| Compound | Symmetry | System | Method | Remark | Result |
|---|---|---|---|---|---|
| MnTi3Te6 | R-3, No. 148 | - | DFT (r2SCAN) | - | average atomic basin volume of manganese from Bader analysis 13.2 Å^3; average atomic basin volume of titanium from Bader analysis 11.4 Å^3; average atomic basin volume of tellurium from Bader analysis 36.0 Å^3 |
| SrAl2Te4 | Cccm, No. 66 | - | r²SCAN+rVV10 shifted to the HSE06 gap | - | n(0) 2.59; ε∞ 6.70; refractive index at 589 nm 2.80; long-wavelength birefringence 0.191; birefringence at 589 nm 0.245; direct optical absorption onset E_onset at 1 μm⁻¹ 3.20 eV |
| Ta2Mo | P-3m1, No. 164 | (11-20) slab, 9.1 Å film | DFT (r2SCAN) | - | mean density of states in a window of roughly ±0.2 eV centred on EF 0.924 states/eV per atom |
| ZrTiS4Br4 | C2, No. 5 | - | BEEF-vdW | - | lowest zone-center optical phonon frequency (negative if imaginary) 60.59 cm^-1 |
| EuReN3 | C2/c, No. 15 | - | DFT (r2SCAN) | - | energy above the convex hull 0.0 meV per atom; E_coh 5.56 eV/atom; mass density 7.97 g/cc; DFT+SOC formation energy -0.735 eV/atom |
| perovskite SrHfS3 | Pnma | - | r²SCAN with spin–orbit coupling | - | spin-splitting energy ΔE (VB) 0.00 meV; spin-splitting parameter α of the valence band 0.00 eV Å; spin splitting ΔCB 0.00 meV; conduction-band spin-splitting coefficient α 0.00 eV Å |
| Cs2ScInO4 | P2/m, No. 10 | - | hybrid DFT (HSE06) | - | calculated band gap Eg 4.0 eV |
| La3InSn6 | Cmmm, No. 65 | - | DFT (r2SCAN) | - | average atomic basin volume of lanthanum from Bader analysis 23.8 Å^3; average atomic basin volume of indium from Bader analysis 25.5 Å^3; average atomic basin volume of tin from Bader analysis 31.8 Å^3 |
| Co2Pd6Cu | Fmmm, No. 69 | - | r²SCAN with spin–orbit coupling | - | spin part of the magnetisation 0.55 T |
| Cu2NiV3(PO4)6 | P1 | - | r²SCAN+U | - | elastic stiffness constant C44 59.3 GPa; elastic stiffness constant C55 51.1 GPa; elastic stiffness constant C66 54.6 GPa; elastic stiffness constant C14 -4.8 GPa; elastic stiffness constant C15 -7.4 GPa; elastic stiffness constant C16 -12.5 GPa |
| CaPdAgSn2 | F222 | I-4m2 order | DFT (PBEsol) | - | mean density of states in a window of roughly ±0.4 eV centred on EF 0.451 states/eV per atom |
| ErMoB4 | Pbam | - | DFT (r2SCAN) | - | elastic stiffness constant C11 500 GPa; elastic stiffness constant C12 93.0 GPa; elastic stiffness constant C13 102 GPa; elastic stiffness constant C22 495 GPa; elastic stiffness constant C23 112 GPa; elastic stiffness constant C33 432 GPa |
| melt-quenched amorphous Si42.86N57.14 | - | W replacing Si (W_Si) | hybrid DFT (HSE06) | this method missed its lab check in oxides; a learned potential made the glass | trap level σ over sites (vertical transition +2 → +1, energies from Ev) 0.52 eV; trap level σ over sites (vertical transition +1 → 0, energies from Ev) 0.44 eV; trap level σ over sites (vertical transition 0 → +1, energies from Ev) 0.57 eV; trap level σ over sites (vertical transition 0 → -1, energies from Ev) 0.44 eV; trap level σ over sites (vertical transition -1 → 0, energies from Ev) 0.33 eV |
| Cd4SeS3 | Pmn21 | interstitial S | r²SCAN+rVV10 with HSE06 band edges | - | photoluminescence linewidth at room temperature for recombination of a conduction-band electron with the defect in charge state +1 0.37 eV |
| ordered Mg0.5Cd0.5Te | Pmn21, No. 31 | antisite Mg on the Cd sublattice (Mg_Cd), in the growth that favours it most | r²SCAN+rVV10 with HSE06 band edges | - | charge-state 0 formation energy (EF at the VB maximum) -0.01 eV |
| HgZn3Se2Te2 | P3m1, No. 156 | -1.5% uniaxial strain along [11-20] | N12 | - | lowest zone-center optical phonon frequency (negative if imaginary) 22.18 cm^-1 |
| KIn2PuBr6 | R3, No. 146 | - | r²SCAN+rVV10 | - | site-resolved magnetic moment (Pu) 4.80 μB |
| BaLa2O4 | Fd-3m, No. 227 | interstitial Ba (Ba_i), in the growth that favours it most | r²SCAN with HSE06 band edges | further charges may be stable | charge-state +2 formation energy (EF at the VB maximum) -4.89 eV |
| Sr2Ag4ZnGa3 | P-4m2, No. 115 | - | DFT (r2SCAN) | - | Fermi-level DOS projected onto Sr 4d orbitals (per eV per Sr atom) 0.69; Fermi-level DOS projected onto Ag 4d orbitals (per eV per Ag atom) 0.078; Fermi-level DOS projected onto Zn 3d orbitals (per eV per Zn atom) 0.008; Fermi-level DOS projected onto Ga 4s orbitals (per eV per Ga atom) 0.052; Fermi-level DOS projected onto Ga 4p orbitals (per eV per Ga atom) 0.85 |
| CrC3O6 | R-3c, No. 167 | - | r²SCAN+U+rVV10 | - | calculated minimum direct energy gap 3.05 eV |
| WMoCr | - | slab model of the (100) surface, about 9 Å thick (on the ordered crystal's own axes), with V for the outermost Cr | DFT (PBEsol) | - | average distance from each atom to its closest neighbor 2.536 angstrom; distance between the outermost atomic planes 7.488 angstrom; nearest-neighbour distance from a substitution site to the rest of the slab 2.440 angstrom |
| CaPd2Ga3 | P6/mmm, No. 191 | - | DFT (r2SCAN) | - | density of electronic states at εF 0.34 per eV per atom |
| BiAl(BO3)2 | C2 | - | DFT (r2SCAN) | - | elastic stiffness constant C46 -3.6 GPa |
| BiInSe2 | R3m, No. 160 | - | r²SCAN+rVV10 | - | energy above the convex hull 115 meV per atom; E_coh 3.05 eV/atom; mass density 6.84 g/cc; DFT+SOC formation energy -0.344 eV/atom |